{"compound": "Sr2Pt3Al8", "space_group": "P42/nmc", "method": "r2SCAN", "distance to the convex hull [meV per atom]": 0.0, "cohesive energy (E_coh) [eV/atom]": 4.67, "D(EF) [per eV per atom]": 0.24, "bare Sommerfeld coefficient [mJ/(mol K²)]": 7.4, "mass per unit volume [g/cm³]": 6.67, "formation energy per atom including spin-orbit coupling [eV/atom]": -0.870}
{"compound": "orthorhombic FeV₂Se₅ (iron vanadium selenide)", "space_group": "#63", "method": "r2SCAN+rVV10", "distance to the convex hull [meV per atom]": 59, "cohesive energy (E_coh) [eV/atom]": 4.24, "D(EF) [per eV per atom]": 0.39, "bare Sommerfeld coefficient [mJ/(mol K²)]": 7.36, "mass per unit volume [g/cm³]": 5.45}
{"compound": "monoclinic Co₂Pd₃Ni₄ intermetallic", "space_group": "#12", "method": "PBEsol+DMFT", "electronic specific-heat coefficient γ [mJ/(mol K²)]": 265.32}
{"compound": "SrMgIr", "space_group": "Pnma", "method": "r2SCAN", "distance to the convex hull [meV per atom]": 77, "cohesive energy (E_coh) [eV/atom]": 3.80, "D(EF) [per eV per atom]": 0.45, "bare Sommerfeld coefficient [mJ/(mol K²)]": 3.15, "mass per unit volume [g/cm³]": 7.36, "formation energy per atom including spin-orbit coupling [eV/atom]": -0.223}
{"compound": "monoclinic NaSr₂WO₆ (sodium strontium tungsten oxide)", "space_group": "#14", "method": "r2SCAN", "distance to the convex hull [meV per atom]": 81, "cohesive energy (E_coh) [eV/atom]": 5.53, "D(EF) [per eV per atom]": 0.15, "bare Sommerfeld coefficient [mJ/(mol K²)]": 3.6, "mass per unit volume [g/cm³]": 5.71, "formation energy per atom including spin-orbit coupling [eV/atom]": -2.555}
{"compound": "orthorhombic Li₂PdCl₅ (lithium palladium chloride)", "space_group": "#63", "method": "r2SCAN+rVV10", "distance to the convex hull [meV per atom]": 37, "cohesive energy (E_coh) [eV/atom]": 3.15, "D(EF) [per eV per atom]": 0.07, "bare Sommerfeld coefficient [mJ/(mol K²)]": 1.36, "mass per unit volume [g/cm³]": 2.88}
{"compound": "hexagonal MgZn₅ intermetallic", "space_group": "#191", "method": "r2SCAN", "distance to the convex hull [meV per atom]": 58, "cohesive energy (E_coh) [eV/atom]": 1.54, "D(EF) [per eV per atom]": 0.30, "bare Sommerfeld coefficient [mJ/(mol K²)]": 4.26, "mass per unit volume [g/cm³]": 6.12}
{"compound": "hexagonal CaPd₃Ge₂ (calcium palladium germanide)", "space_group": "#191", "method": "r2SCAN", "distance to the convex hull [meV per atom]": 61, "cohesive energy (E_coh) [eV/atom]": 4.35, "D(EF) [per eV per atom]": 0.43, "bare Sommerfeld coefficient [mJ/(mol K²)]": 6.12, "mass per unit volume [g/cm³]": 7.72}
{"compound": "cubic LiTl₃F₆ (lithium thallium fluoride)", "space_group": "#225", "method": "r2SCAN", "CV at 50 K [J/(mol K)]": 100, "CV at 100 K [J/(mol K)]": 159, "CV at 200 K [J/(mol K)]": 211, "CV at 298 K [J/(mol K)]": 229, "CV at 600 K [J/(mol K)]": 244, "CV at 1000 K [J/(mol K)]": 247}
{"compound": "trigonal RbGaSbH", "space_group": "#156", "method": "r2SCAN+rVV10", "CV at 50 K [J/(mol K)]": 38.4, "CV at 100 K [J/(mol K)]": 59.2, "CV at 200 K [J/(mol K)]": 72.4, "CV at 298 K [J/(mol K)]": 79.2, "CV at 600 K [J/(mol K)]": 89.6, "CV at 1000 K [J/(mol K)]": 95.2}
{"compound": "ThRhP", "space_group": "P63/mmc", "method": "r2SCAN", "distance to the convex hull [meV per atom]": 0.0, "cohesive energy (E_coh) [eV/atom]": 6.37, "D(EF) [per eV per atom]": 0.33, "bare Sommerfeld coefficient [mJ/(mol K²)]": 2.37, "mass per unit volume [g/cm³]": 10.29, "formation energy per atom including spin-orbit coupling [eV/atom]": -1.451}
{"compound": "CaB12", "space_group": "Fm-3m", "method": "r2SCAN", "distance to the convex hull [meV per atom]": 112, "cohesive energy (E_coh) [eV/atom]": 6.02, "D(EF) [per eV per atom]": 0.013, "bare Sommerfeld coefficient [mJ/(mol K²)]": 0.4, "mass per unit volume [g/cm³]": 2.67}